r²SCAN+rVV10 gives Sn4SeS5 (space group C2/m, No. 12) a mean phonon frequency ⟨ω⟩ for Sn atoms of 109 cm^-1, a mean phonon frequency ⟨ω⟩ for Se atoms of 125 cm^-1 and a mean phonon frequency ⟨ω⟩ for S atoms of 197 cm^-1.